DFT results

compound & symmetry & theory & remark & result \\
\hline
delafossite silver indium oxide & - & HSE06+D3 & - & net moment per formula unit 0.00 μB \\
CuHf3Si3As3 & P4/nmm & r2SCAN meta-GGA & - & total magnetization 0.00 μB per formula unit \\
CaGe38TcTe8Se32 & P1 & r2SCAN meta-GGA & - & magnetic moment 0.00 μB per formula unit \\
La(CO3)F (lanthanum carbonate fluoride) & P-62m & PBE0 & - & magnetic moment 0.00 μB/formula unit \\
MnGa2O4 (manganese gallium oxide) & I-4 & AM05 & other calculations of this phase find no net moment & net moment per formula unit 5.00 μB \\
Ru2IrP2 & P-3m1 & r2SCAN meta-GGA & - & magnetic moment 0.00 μB/formula unit \\
CuTlCs2O2 & C2/c & r²SCAN+U & - & net magnetic moment 0.00 μB per formula unit \\
AuCaSb & F-43m & HSE06 hybrid DFT & - & net moment per formula unit 0.00 μB \\
CoY & R-3m & r2SCAN meta-GGA & - & total magnetic moment 0.00 μB/formula unit \\
CoNbB & P-62m & DFT-LDA & doubtful & total spin moment per formula unit 0.01 μB \\
VKS2O8 & C2/m & LDA+U+SOC & other calculations of this phase find no net moment & net moment per formula unit 2.00 μB \\
AgSmS2 & I4_1md & r2SCAN meta-GGA & 4f moments left out & magnetic moment per formula unit 0.00 μB \\